Simulation summary

Crystal & Symmetry & Theory & Result \\
\hline
CaAgZn & C2/m & r²SCAN & hull distance 3 meV atom⁻¹; cohesive energy 2.44 eV/atom; total DOS at the Fermi energy 0.54 per eV per atom; band-structure Sommerfeld coefficient γ_band 3.84 mJ/(mol K²); ρ 5.41 g/cm^3 \\
copper rhodium sulfide Cu3Rh3S8 & R-3m, No. 166 & r²SCAN & hull distance 37 meV atom⁻¹; cohesive energy 4.15 eV/atom; total DOS at the Fermi energy 0.88 per eV per atom; band-structure Sommerfeld coefficient γ_band 29.1 mJ/(mol K²); ρ 5.34 g/cm^3 \\
Sb4O6I & C2/m, No. 12 & r²SCAN+rVV10 & hull distance 97 meV atom⁻¹; cohesive energy 3.97 eV/atom; total DOS at the Fermi energy 0.25 per eV per atom; band-structure Sommerfeld coefficient γ_band 6.6 mJ/(mol K²); ρ 5.84 g/cm^3; formation energy per atom including spin-orbit coupling -1.257 eV/atom \\
BaIrPtGe2 & I-4m2 & r²SCAN & hull distance 56 meV atom⁻¹; cohesive energy 5.24 eV/atom; total DOS at the Fermi energy 0.39 per eV per atom; band-structure Sommerfeld coefficient γ_band 4.60 mJ/(mol K²); ρ 10.11 g/cm^3; formation energy per atom including spin-orbit coupling -0.698 eV/atom \\
manganese palladium sulfide Mn5PdS8 & F-43m, No. 216 & r²SCAN & hull distance 36 meV atom⁻¹; cohesive energy 3.98 eV/atom; total DOS at the Fermi energy 0.35 per eV per atom; band-structure Sommerfeld coefficient γ_band 11.6 mJ/(mol K²); ρ 4.15 g/cm^3 \\
intermetallic Sr2Ag5Zn4 & Fmmm, No. 69 & r²SCAN & hull distance 39 meV atom⁻¹; cohesive energy 2.36 eV/atom; total DOS at the Fermi energy 0.36 per eV per atom; band-structure Sommerfeld coefficient γ_band 9.3 mJ/(mol K²); ρ 6.91 g/cm^3 \\
intermetallic LaMg2Zn2Ga2 & R-3m, No. 166 & r²SCAN & hull distance 21 meV atom⁻¹; cohesive energy 2.70 eV/atom; total DOS at the Fermi energy 0.22 per eV per atom; band-structure Sommerfeld coefficient γ_band 3.64 mJ/(mol K²); ρ 5.30 g/cm^3 \\
Ba2SbO2Se2 & I4/mmm, No. 139 & r²SCAN & hull distance 129 meV atom⁻¹; cohesive energy 4.41 eV/atom; total DOS at the Fermi energy 0.16 per eV per atom; band-structure Sommerfeld coefficient γ_band 2.59 mJ/(mol K²); ρ 5.99 g/cm^3; formation energy per atom including spin-orbit coupling -1.927 eV/atom \\
tantalum rhodium silicide TaRhSi & Pnma, No. 62 & r²SCAN & hull distance 0.0 meV atom⁻¹; cohesive energy 6.91 eV/atom; total DOS at the Fermi energy 0.17 per eV per atom; band-structure Sommerfeld coefficient γ_band 1.20 mJ/(mol K²); ρ 11.92 g/cm^3; formation energy per atom including spin-orbit coupling -0.888 eV/atom \\
iron zinc boride Fe6Zn2B & Fm-3m, No. 225 & r²SCAN & hull distance 129 meV atom⁻¹; cohesive energy 4.09 eV/atom; total DOS at the Fermi energy 0.35 per eV per atom; band-structure Sommerfeld coefficient γ_band 7.47 mJ/(mol K²); ρ 7.57 g/cm^3 \\
potassium lithium mercury fluoride K3LiHg2F9 & P-3m1, No. 164 & r²SCAN & hull distance 29 meV atom⁻¹; cohesive energy 3.16 eV/atom; total DOS at the Fermi energy 0.15 per eV per atom; band-structure Sommerfeld coefficient γ_band 5.2 mJ/(mol K²); ρ 4.95 g/cm^3; formation energy per atom including spin-orbit coupling -2.293 eV/atom \\
intermetallic Sc3Mg2Hf2 & Cmmm, No. 65 & r²SCAN & hull distance 68 meV atom⁻¹; cohesive energy 3.99 eV/atom; total DOS at the Fermi energy 0.64 per eV per atom; band-structure Sommerfeld coefficient γ_band 10.50 mJ/(mol K²); ρ 5.46 g/cm^3; formation energy per atom including spin-orbit coupling 0.043 eV/atom \\
intermetallic BaIn2SnBi2 & Pmc21, No. 26 & r²SCAN+rVV10 & hull distance 154 meV atom⁻¹; cohesive energy 2.97 eV/atom; total DOS at the Fermi energy 0.39 per eV per atom; band-structure Sommerfeld coefficient γ_band 5.46 mJ/(mol K²); ρ 7.46 g/cm^3; formation energy per atom including spin-orbit coupling -0.286 eV/atom \\
calcium zirconium nitride CaZr5N6 & C2/m, No. 12 & r²SCAN & hull distance 14 meV atom⁻¹; cohesive energy 6.82 eV/atom; total DOS at the Fermi energy 0.26 per eV per atom; band-structure Sommerfeld coefficient γ_band 7.4 mJ/(mol K²); ρ 6.52 g/cm^3 \\
intermetallic FePd4Cu3 & C2/m, No. 12 & r²SCAN & hull distance 96 meV atom⁻¹; cohesive energy 4.16 eV/atom; total DOS at the Fermi energy 0.45 per eV per atom; band-structure Sommerfeld coefficient γ_band 8.56 mJ/(mol K²); ρ 10.31 g/cm^3 \\
Ta2NbSb & Ama2 & r²SCAN & hull distance 1 meV atom⁻¹; cohesive energy 6.45 eV/atom; total DOS at the Fermi energy 0.31 per eV per atom; band-structure Sommerfeld coefficient γ_band 2.92 mJ/(mol K²); ρ 13.06 g/cm^3; formation energy per atom including spin-orbit coupling -0.233 eV/atom \\
cesium iron oxide Cs9Fe2O8 & C2/c, No. 15 & r²SCAN+U & hull distance 8 meV atom⁻¹; total DOS at the Fermi energy 0.55 per eV per atom; band-structure Sommerfeld coefficient γ_band 24.7 mJ/(mol K²); ρ 4.92 g/cm^3 \\
Li4V2(HPO4)3(PO4) & P1, No. 1 & r²SCAN+U & hull distance 23 meV atom⁻¹; total DOS at the Fermi energy 0.30 per eV per atom; band-structure Sommerfeld coefficient γ_band 20.9 mJ/(mol K²); ρ 2.90 g/cm^3 \\
Ni8PtSi4B2 & I-42m, No. 121 & r²SCAN & hull distance 0.0 meV atom⁻¹; cohesive energy 5.43 eV/atom; total DOS at the Fermi energy 0.34 per eV per atom; band-structure Sommerfeld coefficient γ_band 11.9 mJ/(mol K²); ρ 8.42 g/cm^3; formation energy per atom including spin-orbit coupling -0.493 eV/atom \\
lanthanum tin oxide La2SnO & P4/nmm, No. 129 & r²SCAN+rVV10 & hull distance 0.0 meV atom⁻¹; cohesive energy 5.81 eV/atom; total DOS at the Fermi energy 0.27 per eV per atom; band-structure Sommerfeld coefficient γ_band 2.56 mJ/(mol K²); ρ 6.51 g/cm^3; formation energy per atom including spin-orbit coupling -2.120 eV/atom \\
VPdPtAu & P4mm & r²SCAN & hull distance 73 meV atom⁻¹; cohesive energy 4.79 eV/atom; total DOS at the Fermi energy 0.80 per eV per atom; band-structure Sommerfeld coefficient γ_band 7.56 mJ/(mol K²); ρ 14.84 g/cm^3; formation energy per atom including spin-orbit coupling -0.316 eV/atom \\
intermetallic TiTaSn4 & I4/mcm, No. 140 & r²SCAN & hull distance 77 meV atom⁻¹; cohesive energy 4.35 eV/atom; total DOS at the Fermi energy 0.63 per eV per atom; band-structure Sommerfeld coefficient γ_band 8.88 mJ/(mol K²); ρ 8.64 g/cm^3; formation energy per atom including spin-orbit coupling -0.068 eV/atom \\
intermetallic MnZn15 & P-6m2, No. 187 & r²SCAN & hull distance 7 meV atom⁻¹; cohesive energy 1.60 eV/atom; total DOS at the Fermi energy 0.21 per eV per atom; band-structure Sommerfeld coefficient γ_band 8.2 mJ/(mol K²); ρ 7.65 g/cm^3 \\
Zr2Ru5ZnSi2 & P4/mbm & r²SCAN & hull distance 25 meV atom⁻¹; cohesive energy 6.01 eV/atom; total DOS at the Fermi energy 0.48 per eV per atom; band-structure Sommerfeld coefficient γ_band 11.4 mJ/(mol K²); ρ 8.97 g/cm^3 \\
Y5BS4 & I4/m & r²SCAN & hull distance 5 meV atom⁻¹; cohesive energy 5.84 eV/atom; total DOS at the Fermi energy 0.27 per eV per atom; band-structure Sommerfeld coefficient γ_band 6.4 mJ/(mol K²); ρ 4.62 g/cm^3 \\
calcium rhodium aluminum silicide CaRhAlSi2 & I-4m2, No. 119 & r²SCAN & hull distance 0.0 meV atom⁻¹; cohesive energy 4.82 eV/atom; total DOS at the Fermi energy 0.25 per eV per atom; band-structure Sommerfeld coefficient γ_band 2.90 mJ/(mol K²); ρ 4.43 g/cm^3 \\
intermetallic Sc4ZrAg3 & P4/mmm, No. 123 & r²SCAN & hull distance 25 meV atom⁻¹; cohesive energy 3.98 eV/atom; total DOS at the Fermi energy 1.06 per eV per atom; band-structure Sommerfeld coefficient γ_band 20.08 mJ/(mol K²); ρ 5.91 g/cm^3 \\
intermetallic MgAg4Ga3 & C2/m, No. 12 & r²SCAN & hull distance 58 meV atom⁻¹; cohesive energy 2.72 eV/atom; total DOS at the Fermi energy 0.29 per eV per atom; band-structure Sommerfeld coefficient γ_band 5.36 mJ/(mol K²); ρ 7.99 g/cm^3 \\
AgSn2SeS3 & R-3m, No. 166 & r²SCAN+rVV10 & hull distance 54 meV atom⁻¹; cohesive energy 3.53 eV/atom; total DOS at the Fermi energy 0.43 per eV per atom; band-structure Sommerfeld coefficient γ_band 7.00 mJ/(mol K²); ρ 5.19 g/cm^3; formation energy per atom including spin-orbit coupling -0.377 eV/atom \\
lanthanum nickel aluminum oxide La3NiAl2O9 & P-3m1, No. 164 & r²SCAN+U & hull distance 43 meV atom⁻¹; total DOS at the Fermi energy 0.11 per eV per atom; band-structure Sommerfeld coefficient γ_band 3.9 mJ/(mol K²); ρ 6.76 g/cm^3 \\
intermetallic Sr2Ca6IrAu & Fm-3m, No. 225 & r²SCAN & hull distance 36 meV atom⁻¹; cohesive energy 2.96 eV/atom; total DOS at the Fermi energy 0.64 per eV per atom; band-structure Sommerfeld coefficient γ_band 15.1 mJ/(mol K²); ρ 3.50 g/cm^3; formation energy per atom including spin-orbit coupling -0.287 eV/atom \\
Cr4VTe8 & P-3m1 & r²SCAN+rVV10 & hull distance 36 meV atom⁻¹; cohesive energy 3.51 eV/atom; total DOS at the Fermi energy 0.30 per eV per atom; band-structure Sommerfeld coefficient γ_band 9.2 mJ/(mol K²); ρ 6.47 g/cm^3; formation energy per atom including spin-orbit coupling -0.438 eV/atom \\